Calculated properties

crystal  space group  case  functional  remark  result
Ba3Sc(CO3)F7  Cmcm  O vacancy, site 8g at 0.1 0.59 0.25, in the growth that favours it most  r²SCAN with HSE06 band edges  further charges may be stable  defect formation energy at the valence band maximum (q = +2) -3.38 eV; defect formation energy at the valence band maximum (q = +1) -0.84 eV; defect formation energy at the valence band maximum (q = 0) 2.17 eV; defect formation energy at the valence band maximum (q = -1) 8.37 eV; defect formation energy at the valence band maximum (q = -2) 15.23 eV
α-tin(II) sulfide  -  interstitial H, in the growth that favours it most  r²SCAN+rVV10 with HSE06 band edges  -  defect formation energy at the valence band maximum (q = +1) 0.91 eV; defect formation energy at the valence band maximum (q = -1) 2.74 eV
rhombohedral sodium lutetium sulfide  R-3m, rhombohedral  N substitutional on S, in the growth that favours it most  r²SCAN with HSE06 band edges  -  defect formation energy at the valence band maximum (q = +2) 1.19 eV; defect formation energy at the valence band maximum (q = 0) 2.30 eV; defect formation energy at the valence band maximum (q = -1) 3.07 eV
triclinic C18H15CrNO3  P-1, triclinic  Cr vacancy defect, in equilibrium with the phases into which the crystal would decompose  r²SCAN+rVV10 with HSE06 band edges  -  defect formation energy at the valence band maximum (q = 0) 1.81 eV; defect formation energy at the valence band maximum (q = -1) 3.43 eV; defect formation energy at the valence band maximum (q = -2) 7.08 eV
orthorhombic tin(II) oxide carbodiimide  Pccn, orthorhombic  N on the O site, in equilibrium with the phases into which the crystal would decompose  r²SCAN with HSE06 band edges  further charges may be stable  defect formation energy at the valence band maximum (q = 0) 1.32 eV; defect formation energy at the valence band maximum (q = -1) 1.45 eV
RbYO2  R-3m  interstitial H, in the growth that favours it most  r²SCAN with HSE06 band edges  -  defect formation energy at the valence band maximum (q = +1) -1.49 eV; defect formation energy at the valence band maximum (q = -1) 5.78 eV
MgSn2O5  Cmcm  Ce on Mg's site, in the growth that favours it most  r²SCAN with HSE06 band edges  further charges may be stable  defect formation energy at the valence band maximum (q = +2) -3.76 eV; defect formation energy at the valence band maximum (q = +1) -0.98 eV
cubic Sm3Au3Bi4  I-43d, cubic  Zr substitutional on Sm, in the growth that favours it most  r²SCAN+rVV10 with HSE06 band edges  -  defect formation energy at the valence band maximum (q = +1) 0.32 eV; defect formation energy at the valence band maximum (q = 0) 1.09 eV
orthorhombic Ag2GeTeS2  Imm2, orthorhombic  N substitutional on S, in the growth that favours it most  r²SCAN+rVV10 with HSE06 band edges  -  defect formation energy at the valence band maximum (q = +1) 3.86 eV; defect formation energy at the valence band maximum (q = 0) 3.03 eV; defect formation energy at the valence band maximum (q = -1) 3.44 eV
hexagonal chromium disilicide  -  P substitutional on Si, in the growth that favours it most  r²SCAN with HSE06 band edges  further charges may be stable  defect formation energy at the valence band maximum (q = +1) 0.41 eV; defect formation energy at the valence band maximum (q = 0) 1.79 eV
trigonal Ag2InAlO4  P-3m1, trigonal  Ag on the In site, in equilibrium with the phases into which the crystal would decompose  r²SCAN with HSE06 band edges  -  defect formation energy at the valence band maximum (q = -1) 2.51 eV; defect formation energy at the valence band maximum (q = -2) 4.92 eV
RuC4O4  Ibam  C vacancy, site 8j at 0.26 0.94 0, in the growth that favours it most  r²SCAN+rVV10 with HSE06 band edges  -  defect formation energy at the valence band maximum (q = +2) 2.32 eV; defect formation energy at the valence band maximum (q = +1) 1.53 eV; defect formation energy at the valence band maximum (q = 0) 1.37 eV; defect formation energy at the valence band maximum (q = -1) 2.54 eV; defect formation energy at the valence band maximum (q = -2) 4.48 eV